Calculated properties

[r2SCAN meta-GGA] YFe₂Si₂ (space group I4/mmm, #139): magnetic moment = 5.02 μB/formula unit
[r2SCAN meta-GGA] Rb3LaPu2O9 (space group P3m1): magnetic moment = 2.00 μB/formula unit
[r2SCAN meta-GGA] VRh₃Ge₄ (space group Pm, #6): magnetic moment = 0.00 μB/formula unit
[r2SCAN meta-GGA] La₄Mg₅Co₂ (space group P2/m, #10): magnetic moment = 0.00 μB/formula unit
[DFT (PBE)] TaVS₅ (space group Pmm2, #25): magnetic moment = 0.38 μB/formula unit
[r2SCAN meta-GGA] Fe3Co2 (space group R-3m): magnetic moment = 12.14 μB/formula unit
[r2SCAN meta-GGA] Li2MgNiH4 (space group I-4): magnetic moment = 0.00 μB/formula unit
[r2SCAN meta-GGA] AlVO₄ (space group P3₁21, #152): magnetic moment = 0.00 μB/formula unit
[r2SCAN+U] HgVO3 (space group Pnma): magnetic moment = 0.00 μB/formula unit
[HSE06+D3] CdBeTe₂ (space group I-42d, #122): magnetic moment = 0.00 μB/formula unit
[HISS] AlCrRh₄Ga₂ (space group P4/mmm, #123): magnetic moment = 0.18 μB/formula unit
[DFT (PBE)] LaYO₃ (space group R3c, #161): magnetic moment = 0.00 μB/formula unit